* tetragonal NaI3O8 (P-4): DFT-r2SCAN hole Fröhlich coupling constant 6.90, average LO phonon energy 43 meV
* CaTaF7 (P21/m): DFT-r2SCAN hole Fröhlich coupling constant 11.4, average LO phonon energy 50 meV